crystal & space group & functional & result \\
\hline
hexagonal CoMn & P$\bar{6}$m2 & PBEsol & lowest optical phonon frequency at Γ (imaginary shown as negative) 223.5 cm-1; coefficient of linear expansion at 300 K averaged over the three principal axes 7.860 ×10⁻⁶ K⁻¹; linear thermal expansion coefficient perpendicular to the c axis at 300 K 6.405 ×10⁻⁶ K⁻¹; linear expansion coefficient α$_{∥c}$ at 300 K 10.77 ×10⁻⁶ K⁻¹; mean Gruneisen parameter ⟨γ⟩ (300 K) 1.885; C$_{p}$ at 300 K 46.90 J/(mol K) \\
orthorhombic Al$_{3}$NPAs & Imm2 & r2SCAN & lowest optical phonon frequency at Γ (imaginary shown as negative) 112.7 cm-1; coefficient of linear expansion at 300 K averaged over the three principal axes 4.317 ×10⁻⁶ K⁻¹; mean Gruneisen parameter ⟨γ⟩ (300 K) 0.706; C$_{p}$ at 300 K 120.54 J/(mol K); entropy at 298.15 K 120.54 J/(mol K) \\
tetragonal Al$_{2}$NbNi & P4/mmm & PBEsol & lowest optical phonon frequency at Γ (imaginary shown as negative) 133.8 cm-1; coefficient of linear expansion at 300 K averaged over the three principal axes 10.36 ×10⁻⁶ K⁻¹; mean Gruneisen parameter ⟨γ⟩ (300 K) 1.864; C$_{p}$ at 300 K 92.48 J/(mol K); entropy at 298.15 K 108.08 J/(mol K) \\
cubic AuCaSrSb & F$\bar{4}$3m & r2SCAN & lowest optical phonon frequency at Γ (imaginary shown as negative) 45.01 cm-1; coefficient of linear expansion at 300 K averaged over the three principal axes 22.33 ×10⁻⁶ K⁻¹; mean Gruneisen parameter ⟨γ⟩ (300 K) 2.092; C$_{p}$ at 300 K 101.84 J/(mol K); entropy at 298.15 K 197.04 J/(mol K) \\
trigonal ordered ZnS$_{0.5}$Te$_{0.5}$ & P3m1 & PBEsol & lowest optical phonon frequency at Γ (imaginary shown as negative) 47.76 cm-1; coefficient of linear expansion at 300 K averaged over the three principal axes 7.947 ×10⁻⁶ K⁻¹; linear thermal expansion coefficient perpendicular to the c axis at 300 K 9.838 ×10⁻⁶ K⁻¹; linear expansion coefficient α$_{∥c}$ at 300 K 4.165 ×10⁻⁶ K⁻¹; mean Gruneisen parameter ⟨γ⟩ (300 K) 0.857; C$_{p}$ at 300 K 47.22 J/(mol K) \\
tetragonal InAu$_{2}$Pd & P4/mmm & PBEsol & lowest optical phonon frequency at Γ (imaginary shown as negative) 77.02 cm-1; coefficient of linear expansion at 300 K averaged over the three principal axes 15.85 ×10⁻⁶ K⁻¹; mean Gruneisen parameter ⟨γ⟩ (300 K) 3.081; C$_{p}$ at 300 K 103.16 J/(mol K); entropy at 298.15 K 183.84 J/(mol K) \\
Ti3Ge & Pm-3n & r2SCAN & lowest optical phonon frequency at Γ (imaginary shown as negative) 138.4 cm-1; coefficient of linear expansion at 300 K averaged over the three principal axes 9.242 ×10⁻⁶ K⁻¹; mean Gruneisen parameter ⟨γ⟩ (300 K) 1.457; C$_{p}$ at 300 K 98.24 J/(mol K); entropy at 298.15 K 123.24 J/(mol K) \\
monoclinic ordered Ge$_{0.5}$Si$_{0.5}$O$_{2}$ & P2/c & PET-OMAD-S (machine-learned potential) & lowest optical phonon frequency at Γ (imaginary shown as negative) 206.2 cm-1; coefficient of linear expansion at 300 K averaged over the three principal axes 4.945 ×10⁻⁶ K⁻¹; mean Gruneisen parameter ⟨γ⟩ (300 K) 1.276; C$_{p}$ at 300 K 47.46 J/(mol K); entropy at 298.15 K 32.37 J/(mol K) \\